First-principles data

formula  space group  theory  result
GeSSc2  R-3m  PBEsol  cell volume V (hexagonal axes) 223.7 Å³; number of atoms in the cell 12
GaNb2O8Sc  C222  PBEsol  unit-cell volume (24 atoms) 304.3 Å³
C7H5ClO2  P21  PET-MAD-S 1.6+D3(BJ) (machine-learned potential)  unit-cell volume 312.9 Å³; number of atoms in the cell 30
CsRbSrS2O8  R3m  PBEsol  cell volume V (hexagonal axes, 39 atoms) 611.3 Å³
Be2Cu  Fd-3m  r2SCAN  conventional cell volume 211.9 Å³; number of formula units Z 8; volume per atom 8.830 Å³
CdCu2Sb2Sr  P-3m1  PBEsol  conventional cell volume (Z = 1) 131.7 Å³; volume per atom 21.95 Å³
KVN2  P4/nmm  r2SCAN+rVV10  unit cell volume (Z = 2) 114.4 Å³; volume per atom 14.30 Å³
Al2Au3NiZr2  P3m1  r2SCAN  cell volume V (8 atoms) 139.8 Å³